DFT (r2SCAN) run on ordered ZnGe₀.₅Si₀.₅N₂ in #121 finished: ΔE_hull = 73 meV/atom, cohesive energy Ec = 4.41 eV atom⁻¹, theoretical density = 5.57 g cm⁻³
DFT (r2SCAN) run on Hg₃AgF₇ in #12 finished: ΔE_hull = 51 meV/atom, cohesive energy Ec = 2.43 eV atom⁻¹, theoretical density = 8.13 g cm⁻³, formation energy with SOC = -1.462 eV atom⁻¹
r2SCAN+rVV10 run on ZrTlS₂Cl in #11 finished: ΔE_hull = 5 meV/atom, cohesive energy Ec = 4.72 eV atom⁻¹, theoretical density = 5.04 g cm⁻³, formation energy with SOC = -1.525 eV atom⁻¹
r2SCAN+U run on MnK₂Si₃O₈ in #1 finished: ΔE_hull = 4 meV/atom, theoretical density = 2.77 g cm⁻³